We ran r²SCAN on a film of FeNi on a-SiO2 (remark: a learned potential made the glass) and found that its eWF is 4.358 eV, its work function Φ of the detached electrode is 4.372 eV and its unrelaxed work of separation is 1.113 J/m2.